[HISS] Sr₂FeO₃ (Immm, No. 71) (remark: other calculations of this phase find no net moment): magnetic moment = 4.00 μB/formula unit
[revTPSS] Co3NiMn4 (Im-3m): magnetic moment = 17.19 μB/formula unit